Hf2AlSi in P21/m, #11; r²SCAN; mean interband ε2 from 800 to 2500 nm: 21
AlTi7N8 in Fm-3m, #225; r²SCAN; mean interband ε2 from 800 to 2500 nm: 22
BaPd in Cmcm, #63; r²SCAN; mean interband ε2 from 800 to 2500 nm: 23
Ti2AsTe6 in C2/m, #12; r²SCAN+rVV10; mean interband ε2 from 800 to 2500 nm: 25
YSbS in I4/mmm, #139; r²SCAN; mean interband ε2 from 800 to 2500 nm: 4.8
Pd8Sn2Bi in C2/m; r²SCAN; mean interband ε2 from 800 to 2500 nm: 33
LaYGaAl in Amm2, #38; r²SCAN; mean interband ε2 from 800 to 2500 nm: 28
Ta3FeB7 in Cmcm, #63; r²SCAN; mean interband ε2 from 800 to 2500 nm: 58
Ba2CaIn2Bi4 in C2/m, #12; r²SCAN+rVV10; mean interband ε2 from 800 to 2500 nm: 8.6
BaPt4B4 in I4/m, #87; r²SCAN; mean interband ε2 from 800 to 2500 nm: 34
HfFeSi2 in Pnma, #62; r²SCAN; mean interband ε2 from 800 to 2500 nm: 18
La2Pt3GaGe4 in P-4m2; r²SCAN; mean interband ε2 from 800 to 2500 nm: 27
Rb2Au3Tl in Pmma, #51; r²SCAN; mean interband ε2 from 800 to 2500 nm: 20
V2N in Pbcn; r²SCAN; mean interband ε2 from 800 to 2500 nm: 43